Simulation summary

Within DFT (r2SCAN), monoclinic AlGaIn2Sb4 (Cm) is found to have a unit-cell volume (16 atoms) of 512.3 Å³.
rhombohedral MgO (R3m) was studied in DFT (r2SCAN), where its volume of the conventional unit cell (hexagonal axes, 18 atoms) equals 212.4 Å³.
K2AgVS4 (Fddd) was studied in vdW-DF2, where its volume of the unit cell (64 atoms) equals 1783 Å³.
trigonal F6LiSrZn (P312) was studied in vdW-DF-cx, where its unit cell volume (9 atoms) equals 122.0 Å³.